Simulation summary

r2SCAN gives LaIrSn in P-62m an energy of decomposition with release of solid lanthanum of 1.9 eV per La atom.